Calculated properties

compound & space group & functional & energy above the ground-state hull [meV per atom] & cohesive energy (E$_{coh}$) [eV/atom] & crystal density [g/cm3] & formation energy E$_{f}$ calculated with spin–orbit coupling (SOC) [eV/atom] \\
\hline
Ra$_{4}$LaIr$_{3}$O$_{12}$ & C2/m & r²SCAN & 0.0 & 5.41 & 9.50 & -2.160 \\